First-principles data

| Crystal | Symmetry | Functional | Remark | Total spin moment [μB/formula unit] |
|---|---|---|---|---|
| GdInO$_{2}$ | C2/c | DFT (r2SCAN) | - | 0.00 |
| Tl2MgCdF6 | P4/mmm | hybrid DFT (HSE06) | - | 0.00 |
| Ca$_{2}$La$_{2}$NiO$_{7}$ | Pc | HSEsol | - | 0.00 |
| TiP$_{2}$OS$_{6}$ | Fdd2 | DFT (r2SCAN) | - | 0.00 |
| CoPd5 | C2/m | DFT-PBEsol | - | 3.83 |
| BaSrZr$_{2}$O$_{6}$ | Pmc2$_{1}$ | DFT (r2SCAN) | - | 0.00 |
| MnCdV$_{2}$O$_{7}$ | C2 | AM05 | not the ground state | 5.00 |
| RbAgSe | Cmcm | DFT (r2SCAN) | - | 0.00 |
| Sr$_{3}$Lu$_{2}$O$_{5}$Cl$_{2}$ | I4/mmm | DFT (r2SCAN) | - | 0.00 |
| Sc$_{5}$HfN$_{5}$ | C2/m | r2SCAN+rVV10 | - | 0.00 |
| CuCo5 | P-62m | DFT (r2SCAN) | another spin order may be lower | 8.83 |
| Ba$_{3}$Au$_{2}$Se$_{2}$ | P-3m1 | DFT (r2SCAN) | - | 0.00 |
| K$_{2}$NiCoCl$_{6}$ | P4/mmm | r2SCAN+U+rVV10 | - | 0.00 |
| BiGaO3 | Cm | r2SCAN+rVV10 | - | 0.00 |
| CsLi$_{2}$BN$_{2}$ | I4/mmm | DFT-PBEsol | - | 0.00 |
| CoPb | P6/mmm | DFT (r2SCAN) | - | 0.1 |
| Fe2Ni | P-3m1 | DFT-PBE | - | 5.88 |
| NiGeF$_{4}$ | Pmn2$_{1}$ | r2SCAN+U | - | 0.00 |
| Ni$_{21}$Be$_{2}$B$_{6}$ | Fm-3m | DFT (r2SCAN) | the magnetic order is undecided | 2.44 |
| Ba3W2Mo2O12 | P-4m2 | r2SCAN+U | - | 0.00 |
| Ti$_{5}$Rh$_{6}$Al | Immm | DFT (LDA) | - | 0.00 |
| Y$_{5}$Th$_{2}$Ir$_{6}$ | I4/mmm | DFT (r2SCAN) | the magnetic order is undecided | 0.00 |
| HgMnV$_{3}$O$_{10}$ | C2/m | DFT (r2SCAN) | another spin order may be lower | 3.0 |
| FeNi$_{7}$ | Fm-3m | DFT-PBE | - | 7.20 |